Calculated properties

1. monoclinic InGa3O6 (Cm), p-type conduction: HSE06+SOC thermoelectric power at 600 K and a carrier density of 1e+18 cm⁻³ 759 uV/K, thermoelectric power at 600 K and a carrier density of 1e+19 cm⁻³ 561 uV/K, thermoelectric power at 600 K and a carrier density of 1e+20 cm⁻³ 362 uV/K, thermoelectric power at 600 K and a carrier density of 1e+21 cm⁻³ 167 uV/K
2. cubic Cu2HfGa (Fm-3m): r²SCAN N(EF) 0.27 per eV per atom
3. monoclinic AuBi3 (P21/m): r2SCAN+rVV10 formation energy from the elements 0.07 eV atom⁻¹
4. tetragonal Cu2HgS (I-42d): r²SCAN S quadrupolar coupling magnitude 4.51 MHz, highest nuclear quadrupole resonance frequency of sulfur 2.25 MHz
5. orthorhombic MgPd5 (Cmmm), (001) plane strained biaxially by +2.4%: HISS density of electronic states g(E) within roughly 0.2 eV on either side of the Fermi level 0.493 states/eV per atom, E_strain 4.224 meV per atom, mean biaxial stress (tension positive) 1.614 GPa
6. RbBaHgBi (F-43m): r2SCAN+rVV10 energy above the ground-state hull 9 meV per atom, E_coh 2.31 eV atom⁻¹, crystallographic density Dx 6.93 g/cc, ΔEf with SOC -0.724 eV atom⁻¹
7. rhombohedral Cd2TeS (R3m): r2SCAN+rVV10 energy above the ground-state hull 52 meV per atom, E_coh 2.66 eV atom⁻¹, crystallographic density Dx 5.40 g/cc, ΔEf with SOC -0.594 eV atom⁻¹
8. C5H9NO2 (P212121): r2SCAN+rVV10 distance between the nearest hydrogen and nitrogen atoms 1.04 Å, distance between the nearest carbon and hydrogen atoms 1.09 Å, distance between the nearest carbon and oxygen atoms 1.25 Å